DFT results

## BiGeNaS3 (P21/m, #11)
r2SCAN+rVV10 results
enthalpy of formation: -0.6 eV per atom

## bismuth niobium oxide (Bi4Nb2O11) (P-1, #2), n-type conduction
HSE06 + spin-orbit coupling results
Seebeck coefficient S at room temperature and doping concentration 1e+18 cm⁻³: -631 uV/K
Seebeck coefficient S at room temperature and doping concentration 1e+19 cm⁻³: -433 uV/K
Seebeck coefficient S at room temperature and doping concentration 1e+20 cm⁻³: -236 uV/K
Seebeck coefficient S at room temperature and doping concentration 1e+21 cm⁻³: -52 uV/K

## Ag2Cl2F2Hg (C2/m, #12)
r2SCAN + spin-orbit coupling results
SOC-induced valence-band spin splitting: 0.00 meV
linear-in-k valence-band spin-splitting parameter: 0.00 eV Å
spin-orbit-induced spin splitting in the conduction band: 0.00 meV
conduction-band spin-splitting coefficient α: 0.00 eV Å

## cesium thallium plutonium oxide (CsTlPuO4) (Imma, #74)
r²SCAN results
E_hull: 70 meV/atom
cohesive energy per atom: 4.62 eV per atom
mass density: 7.12 g cm⁻³
E_form (SOC): -2.174 eV per atom

## InBr3 (R-3), interstitial In
DD-RSH-CAM results
remark: further charges may be stable
ε(+3/+1) − E_v: 2.55 eV
E_c − ε(+3/+1): 2.54 eV
ε(+1/−1) − E_v: 4.10 eV
E_c − ε(+1/−1): 0.99 eV

## samarium nickel antimonide (Sm3Ni3Sb4) (I-43d, #220)
r²SCAN results
remark: 4f moments left out
total magnetic moment per atom: 0.0 μ_B/atom

## Fe2Si3 (Pbcn)
r²SCAN results
hole effective mass along [010]: 0.23 m_e
c-axis hole effective mass: 0.65 m_e
effective hole mass parallel to a: 0.67 m_e

## gold tin telluride (Au2SnTe) (P21/m, #11)
r2SCAN+rVV10 results
worst-axis resistivity scaling figure of merit ρ_0 × λ: 149 ×10⁻¹⁶ Ω m²

## hafnium telluride (Hf2Te3) (R-3, #148)
r2SCAN+rVV10 results
C11: 103 GPa
C12: 31.7 GPa
C13: 45.9 GPa
C33: 107 GPa
C44: 56.2 GPa
C14: 1.7 GPa

## (100)-oriented Heusler AlNi2V surface, terminated by VAl over 2 Ni
r²SCAN results
electron work function: 4.3 eV

## CaIr2Sn7 intermetallic (I4/mmm, #139)
PBEsol results
DOS within ~0.2 eV of E_F: 0.434 states/eV per atom
G_Hill: 27.02 GPa
E_VRH: 73.12 GPa
single-crystal elastic constant C11: 127.5 GPa
single-crystal elastic constant C12: 75.71 GPa
single-crystal elastic constant C13: 58.88 GPa

## rubidium magnesium scandium bromide (RbMgScBr6) (P-31c, #163)
r2SCAN+rVV10 results
average Bader volume of Rb: 29.4 Å^3
average Bader volume of Mg: 5.9 Å^3
average Bader volume of Sc: 10.3 Å^3
average Bader volume of Br: 40.2 Å^3

## Mg13Ga2 intermetallic (P-1, #2)
r²SCAN results
calculated bandgap energy: 0.0 eV

## yttrium rhodium iridium boride (YRhIr2B) (P4/mmm, #123)
r²SCAN results
absorption cross section per unit volume of a small sphere in water from 400 to 700 nm: 10 μm²/μm³
absorption cross section per unit volume of a small sphere in water from 700 to 1350 nm: 4.5 μm²/μm³

## Lu3Mo on amorphous Al2O3
r2SCAN with HSE06 band edges results
remark: a learned potential made the glass; doubtful
Φ_Bp: 5.087 eV

## Ba2Cu2F2SSe (P4mm, #99)
r²SCAN results
remark: signs depend on the cell's orientation
piezoelectric strain tensor component d15: 2.3 pC/N
piezoelectric strain tensor component d31: 0.5 pC/N
piezoelectric strain tensor component d33: 0.1 pC/N

## calcium hafnium sulfide (Ca2Hf3S8) (C2/m, #12), T/K = 300
r²SCAN results
a-axis lattice thermal conductivity of a single 100 nm grain: 1.7 W/(m K)
grain-interior phonon thermal conductivity parallel to b at 100 nm grain size: 2.1 W/(m K)
lattice contribution to the thermal conductivity along c within one grain of size 100 nm: 2.5 W/(m K)

## cerium copper germanide (CeCu2Ge2) (I4/mmm, #139)
r²SCAN results
Ge 4s orbital occupancy per atom: 1.4
E_F-referenced center of mass of the occupied Ge 4s partial DOS: -9.10 eV
Ge 4p orbital occupancy per atom: 3.1
E_F-referenced center of mass of the occupied Ge 4p partial DOS: -3.25 eV

## Co(10-10) contact to 1L-SnO
r2SCAN+rVV10 results
remark: the sheet didn't stay whole
ideal work of separation (unrelaxed): 1.655 J/m2
sheet-to-surface distance: 2.141 Å
WF of the contact: 4.832 eV
vacuum level change (sheet-covered minus bare surface): -0.860 eV

## Sc5Pd intermetallic (C2/m, #12)
HSE06 results
enthalpy of formation: -0.3 eV per atom

## MoNi2Ru intermetallic (P4/mmm, #123)
PBEsol results
room-temperature resistivity: 22 micro-ohm cm

## HS2Ta (R3m, #160)
optB88-vdW results
calculated minimum direct band gap: 2.229 eV

## Sr2PdZnGa2 (Ibam)
r²SCAN results
ε_2 at 0.5 eV excluding the intraband (Drude) term: 78
ε_2 at 0.75 eV excluding the intraband (Drude) term: 34
ε_2 at 1 eV excluding the intraband (Drude) term: 21
ε_2 at 1.25 eV excluding the intraband (Drude) term: 15
ε_2 at 1.5 eV excluding the intraband (Drude) term: 20
ε_2 at 2 eV excluding the intraband (Drude) term: 16

## thallium actinium neptunium telluride (Tl3AcNp2Te6) (C2/m, #12)
r2SCAN+rVV10 results
enthalpy of formation: -1.1 eV per atom